Calculated properties

Task: estimate the HSE06 result for the (100) surface of Sr2MgGe2O7 (P-421m) (ending in O over Sr, from the bulk band edges).
Answer: CBM depth below vacuum 3.0 eV

Q: What does PBEsol give for TiRhAs (F-43m) (remark: without LO-TO splitting)?
A: The highest-frequency Γ mode without LO–TO splitting is 257 cm^-1.

Q: What does r2SCAN give for SrLa<sub>4</sub>Ni<sub>2</sub>N<sub>5</sub> (I4/mmm)?
A: The mass density is 6.56 g/cc, the energy relative to competing phases is 36 meV/atom, the cohesion energy is 5.39 eV atom⁻¹ and the density of states at the Fermi energy is 0.35 per eV per atom.

Task: estimate the r2SCAN+rVV10 result for Cs<sub>2</sub>SnGeBr<sub>6</sub> (Fm-3m).
Answer: heat of formation -1.3 eV atom⁻¹

Task: estimate the r2SCAN result for GaF3 (Im-3).
Answer: r²SCAN bandgap excluding SOC 6.12 eV
In experiments on GaF3 (R-3c), the band gap is 9.8 eV.

Q: What does r2SCAN+rVV10 give for amorphous Ga<sub>2</sub>O<sub>3</sub>-GeO<sub>2</sub>-In<sub>2</sub>O<sub>3</sub>-ZnO (molar ratio 20.4:40.8:20.4:18.3) (remark: a learned potential made the glass)?
A: The harmonic phonon specific heat at 500 K is 0.526 J/(g K) and the harmonic phonon specific heat at 600 K is 0.544 J/(g K).

Q: What does r2SCAN+rVV10 give for Mn2Au3Sb3 (P1)?
A: The mass density is 10.06 g/cc, the energy relative to competing phases is 40 meV/atom, the cohesion energy is 3.50 eV atom⁻¹ and the density of states at the Fermi energy is 0.31 per eV per atom.

Task: estimate the r2SCAN result for a (10-12) slab of Mg<sub>2</sub>Ni<sub>3</sub>Pt (P6<sub>3</sub>/mmc).
Answer: electron work function 4.0 eV

Q: What does r2SCAN+rVV10 give for HgGa<sub>4</sub>As<sub>4</sub>Se (R3m) (600 K)?
A: The v<sub>median</sub> of heat carriers along the axis of smallest κ is 1.3 km s⁻¹ and the κ-weighted median phonon lifetime for transport along the least conductive direction is 3.9 ps.

Q: What does PBEsol give for Rh<sub>2</sub>CuSi (Immm)?
A: The calculated E<sub>g</sub> is 0.0 eV.

Q: What does r2SCAN+U give for TlCuO (I4<sub>1</sub>/acd)?
A: The mass density is 8.48 g/cc.

Q: What does r2SCAN give for a neutral V vacancy in C40 VSi2 (P6422) (V-rich)?
A: The ΔE<sub>f</sub> is 3.3 eV.

Q: What does r2SCAN give for Ca2RhTiO6 (P21/c)?
A: The C<sub>11</sub> is 282 GPa, the C<sub>12</sub> is 152 GPa, the C<sub>13</sub> is 130 GPa, the C<sub>22</sub> is 297 GPa, the C<sub>23</sub> is 129 GPa and the C<sub>33</sub> is 322 GPa.

Q: What does r2SCAN give for Ca<sub>2</sub>P<sub>2</sub>Se<sub>6</sub> (P2<sub>1</sub>/c) (300 K)?
A: The phononic part of the thermal conductivity for heat flow along the crystallographic a axis is 0.95 W/mK, the phonon thermal conductivity along b is 0.99 W/mK and the κ<sub>L</sub>,c is 0.90 W/mK.

Q: What does r2SCAN give for Y<sub>2</sub>Pd<sub>3</sub>Ga<sub>5</sub> (Ibam)?
A: The product of resistivity and electron mean free path along the least favourable axis is 29.8 ×10⁻¹⁶ Ω m².

Q: What does r2SCAN + spin-orbit coupling give for Ca<sub>2</sub>PtO<sub>4</sub> (Pbam) (remark: The undoped crystal's own electrons and holes change the coefficient by 10 μV/K or more up to 10¹⁸ per cm³ at 900 K, and the second set's often at heavier doping and lower temperature too. Those values hang on the gap, and on giving electrons and holes the same relaxation time. r2SCAN usually makes a gap too narrow. HSE06 gives these bands a gap of 2.85 eV)?
A: The intrinsic σ/τ along the a axis at 900 K is 0.0017 ×10¹⁸ per Ω m s, the intrinsic σ/τ along b at 900 K is 0.0013 ×10¹⁸ per Ω m s and the intrinsic c-axis conductivity normalised by the relaxation time τ at 900 K is 0.0031 ×10¹⁸ per Ω m s.